Q: What does DFT-r2SCAN give for Ba3Ti2O7 (barium titanium oxide) [Fmm2]?
A: The highest phonon frequency is 754 cm-1, the highest longitudinal phonon frequency at gamma is 657 cm-1, the mean phonon frequency is 296 cm-1, the Debye temperature of the mean phonon frequency is 568 K, the widest phonon gap is 11 cm-1 and the zero point energy is 55.1 meV/atom.

Task: estimate the DFT-r2SCAN result for AgAlS2 (silver aluminum sulfide) [R-3m].
Answer: highest phonon frequency 497 cm-1, highest longitudinal phonon frequency at gamma 497 cm-1, mean phonon frequency 234 cm-1, Debye temperature of the mean phonon frequency 449 K, widest phonon gap 0 cm-1 and zero point energy 43.5 meV/atom